DFT results

Within HSE06, Mn₂Co₃GaS₈ (R3̄m) (remark: not the ground state) is found to have a unit cell volume (hexagonal axes, Z = 3) of 715.5 Å³.

Within r²SCAN, YbPd₂Pb₂ (I4/mmm) is found to have a unit cell volume (Z = 2) of 247.8 Å³.

VIr2Te4Se2 (Cm) was studied in r²SCAN, where its volume of the conventional unit cell (Z = 2) equals 422.6 Å³ and its volume per atom equals 23.48 Å³.

CsTlCu₂Ti₂Se₆ (Pm) was studied in PET-OMAD-S (machine-learned potential), where its unit cell volume equals 281.8 Å³, its number of formula units Z equals 1 and its volume per atom equals 23.48 Å³.

SnAsTe₃ (R3m) was studied in r2SCAN+D4, where its unit cell volume (hexagonal axes) equals 451.1 Å³ and its number of atoms in the cell equals 15.

Within GGA-PBEsol, Cs2KRhCl6 (Fm-3m) is found to have a volume of the unit cell of 1165 Å³ and a number of formula units Z of 4.

Within GGA-PBE, high-temperature Na₂Ti₃Cl₈ is found to have a cell volume (hexagonal axes) of 917.7 Å³ and a number of atoms in the cell of 39.

ZrNi4P2 (P42/mnm) was studied in GGA-PBE, where its volume of the conventional unit cell equals 171.6 Å³ and its number of formula units Z equals 2.

Within PET-OMAD-S (machine-learned potential), LiPdIn₂ (Fm3̄m) is found to have a volume of the unit cell (16 atoms) of 276.5 Å³ and a volume per atom of 17.28 Å³.

Within r²SCAN, LiNbFePb (F4̄3m) is found to have a unit cell volume of 239.3 Å³ and a number of atoms in the cell of 16.

Within SevenNet-0 (machine-learned potential), Ta₆WIr₅ (Cmmm) is found to have a unit cell volume (Z = 2) of 393.3 Å³.

Within r²SCAN, GdAu₂Mg (Fm3̄m) is found to have a volume of the unit cell (Z = 4) of 335.4 Å³ and a volume per atom of 20.96 Å³.